{"compound": "C3H5N9O4", "space_group": "P21/m", "method": "r2SCAN+rVV10", "enthalpy of formation [eV per atom]": -0.10}
{"compound": "La4Mg3Ir2", "space_group": "P2/m", "method": "r²SCAN", "bulk elastic modulus [GPa]": 42}